DFT results

Task: estimate the DFT (r2SCAN) result for Fe$_{2}$Pt$_{3}$Al (P2/m).
Answer: formation energy -0.60 eV per atom

Task: estimate the r²SCAN+SOC result for SrHN(1 1 0) (I4mm) (10.6 Å slab).
Answer: surface energy 0.27 J/m²